Computed values

Crystal & Space group & Method & Result \\
\hline
monoclinic gallium arsenate & P2/c & r2SCAN+rVV10 & conventional cell volume (Z = 2) 111.2 Å³; volume per atom 9.270 Å³ \\
CeRu3C & Pm-3m & r2SCAN meta-GGA & volume of the conventional unit cell (Z = 1) 71.80 Å³; volume per atom 14.36 Å³ \\
tetragonal LaNiGeN & P4/nmm & r2SCAN meta-GGA & unit-cell volume (Z = 2) 128.2 Å³; volume per atom 16.03 Å³ \\
Co3Ni & P-6m2 & SevenNet-0 (machine-learned potential) & unit-cell volume (Z = 1) 43.18 Å³ \\
trigonal Ba$_{3}$SrTa$_{2}$O$_{9}$ & P$\bar{3}$m1 & MS1 & unit cell volume 238.0 Å³; number of atoms in the cell 15 \\
hexagonal tungsten sulfoselenide & P$\bar{6}$m2 & r2SCAN+rVV10 & volume of the unit cell 348.7 Å³; number of atoms in the cell 18 \\
shandite-type Ni$_{3}$Tl$_{2}$S$_{2}$ & - & DFT (PBEsol) & unit-cell volume (hexagonal axes, 21 atoms) 348.5 Å³ \\
orthorhombic In$_{6}$PSb$_{5}$ & C222 & HSE06 hybrid DFT & unit cell volume (24 atoms) 799.8 Å³ \\
tetragonal SrIr$_{2}$BeB & P4/mmm & DFT (PBEsol) & unit cell volume 166.9 Å³; number of formula units Z 2 \\
tetragonal Ba$_{2}$Ni$_{2}$Pd$_{2}$Sb$_{3}$ & I$\bar{4}$m2 & vdW-DF2 & cell volume 497.9 Å³; number of formula units Z 2 \\
rhombohedral CaScTi(PO$_{4}$)$_{3}$ & R3c & r2SCAN+U & conventional cell volume (hexagonal axes) 1429 Å³; number of formula units Z 6 \\
monoclinic HfZrCl$_{8}$ & P2 & MACE-MPA-0+D3(BJ) (machine-learned potential) & unit cell volume (10 atoms) 280.9 Å³ \\
Ca$_{3}$Ga$_{2}$Ge$_{3}$O$_{12}$ garnet & - & r2SCAN meta-GGA & unit cell volume (160 atoms) 1840 Å³ \\
rhombohedral Na$_{2}$TaNbO$_{6}$ & R3 & HSE06 hybrid DFT & unit-cell volume (hexagonal axes, 30 atoms) 356.6 Å³ \\
Ca5Sb3Br & P63/mcm & r2SCAN+rVV10 & unit cell volume 513.5 Å³; number of formula units Z 2; volume per atom 28.53 Å³ \\
rhombohedral TaW$_{4}$ & R$\bar{3}$m & DFT (PBEsol) & cell volume V (hexagonal axes, 15 atoms) 239.9 Å³ \\
orthorhombic TlHfF$_{5}$ & Amm2 & r2SCAN meta-GGA & volume of the conventional unit cell (14 atoms) 212.1 Å³; volume per atom 15.15 Å³ \\
orthorhombic BiGaTe$_{3}$ & Cmc2$_{1}$ & rVV10 & cell volume 719.9 Å³; number of atoms in the cell 20 \\
monoclinic Ag$_{5}$Au$_{2}$ & C2/m & DFT (PBEsol) & unit cell volume (14 atoms) 234.1 Å³ \\
rhombohedral HgCr$_{2}$O$_{7}$ & R$\bar{3}$c & r2SCAN+U & unit cell volume (hexagonal axes) 1085 Å³; number of atoms in the cell 60; volume per atom 18.08 Å³ \\
tetragonal Ti$_{2}$VSi$_{2}$ & P4/mbm & MACE-MPA-0 (machine-learned potential) & volume of the conventional unit cell 146.2 Å³; number of atoms in the cell 10 \\
orthorhombic Th$_{2}$Hg$_{3}$Sn$_{3}$ & Pmmm & r2SCAN meta-GGA & cell volume V 208.6 Å³; number of atoms in the cell 8 \\
monoclinic SnGeSb$_{4}$Te$_{8}$ & Cm & PBE+D3(BJ) & unit cell volume (28 atoms) 868.0 Å³; volume per atom 31.00 Å³ \\
trigonal Ti$_{9}$Au$_{2}$C$_{6}$Cl$_{4}$ & P$\bar{3}$1m & r2SCAN meta-GGA & cell volume V (21 atoms) 299.2 Å³ \\